Simulation summary

Within r²SCAN, Mg3 Ni1 Si3 [C2/m] is found to have a total magnetic moment per atom of 0.00 Bohr magnetons per atom.